Computed values

tetragonal AuCuSr$_4$As$_2$ [I4mm]
functional: PBEsol
energy relative to the P4/mmm order with 100% unlike pairs: 56.12 meV/atom